| Compound | Symmetry | System | Method | Remark | Result |
|---|---|---|---|---|---|
| LaVS3 | Pnma | - | r2SCAN meta-GGA | - | mean-field ordering temperature 724 K; paramagnetic Curie temperature θ_p 724 K; magnon band width 306 meV; spin-wave stiffness 45 meV Å²; exchange stiffness A 0.36 pJ/m |
| Li2TaO3 | Fddd, no. 70 | - | r2SCAN meta-GGA | - | Ta-site V_zz -10.6 ×10²¹ V/m²; EFG asymmetry parameter η at the Ta site 0.17; magnitude of C_Q(Ta) 809 MHz; highest ν_NQR(Ta) 173 MHz |
| Y2ScZn | Imm2 | - | r2SCAN meta-GGA | - | compression modulus 53 GPa |
| CuMg2F6 | Cmce, no. 64 | - | r2SCAN+U | - | Cu-site V_zz -18.4 ×10²¹ V/m²; EFG asymmetry parameter η at the Cu site 0.03; magnitude of C_Q(Cu) 98.0 MHz; highest ν_NQR(Cu) 49.0 MHz; Mg-site V_zz 1.60 ×10²¹ V/m²; EFG asymmetry parameter η at the Mg site 0.40 |
| CSi9 | I-4, no. 82 | - | DFT (PBEsol) | doubtful | orientationally averaged electronic relative permittivity ε_r,∞ 14.11; average κ_L at 300 K 65.35 W m-1 K-1; phonon thermal conductivity perpendicular to the c-axis at 300 K 63.65 W m-1 K-1; lattice thermal conductivity parallel to c (300 K) 68.75 W m-1 K-1; Tr(κ_L)/3 at 300 K with zero isotopic mass variance 67.56 W m-1 K-1; long-wavelength index of refraction (isotropic average) 3.757 |
| Li2MgTa2Nb2O8 | P2/m | - | r2SCAN meta-GGA | - | crystallographic density D_x 7.73 g/cm3; decomposition energy ΔE_d (compound minus competing phases) 28 meV atom⁻¹; cohesive energy E_c 6.41 eV/atom |
| Cd5S3Se2 | I-4m2, no. 119 | -2% uniaxial deformation along [001] | r2SCAN meta-GGA | - | frequency of the lowest Γ-point optical mode (negative values denote imaginary frequencies) 36.58 cm-1 |
| ZrTiSe3 | C2/m, no. 12 | - | r2SCAN meta-GGA | - | critical temperature for antiferromagnetic order 158 K; mean-field ordering temperature 216 K; magnon band width 118 meV |
| Ra2OIF | C2/m, no. 12 | - | HSE06 hybrid DFT | - | theoretical band-gap energy 3.8 eV |
| Zn2GeSe4 | I-4, no. 82 | - | r2SCAN meta-GGA | - | largest longitudinal piezoelectric stress constant 0.10 C/m2; largest longitudinal piezoelectric modulus d 1.4 pC/N; largest shear piezoelectric strain coefficient 2.8 pC/N; absolute value of the hydrostatic piezoelectric charge coefficient 0.0 pC/N; largest longitudinal open-circuit electric field per unit uniaxial stress 15.5 mV m/N; maximum thickness-mode electromechanical coupling coefficient k_t² 0.1 % |
| CdZnTe2(110)–NbRh interface | - | - | r2SCAN with HSE06 band edges | this method failed its lab check | n-type barrier height 0.72 eV; p-type barrier height 0.75 eV |
| CuInGeS4 | I-4, no. 82 | - | r2SCAN meta-GGA | - | effective hole mass parallel to the ab plane 1.4 m_0; hole effective mass along [001] 1.8 m_0 |